Calculated properties

| Crystal | Space group | Case | Functional | Transition level above valence band (0/-1) [eV] | Transition level below conduction band (0/-1) [eV] |
|---|---|---|---|---|---|
| orthorhombic Y2TiO5 | Pnma | Y on Ti's site | r2SCAN with HSE06 band edges | 1.16 | 4.03 |